DFT results

[r2SCAN meta-GGA] CaNiIn₅ intermetallic [P4/mmm, no. 123]: Ca-3d N(E_F) per eV per Ca atom = 0.29, Ni-3d N(E_F) per eV per Ni atom = 0.43, In-5s N(E_F) per eV per In atom = 0.080, In-5p N(E_F) per eV per In atom = 0.26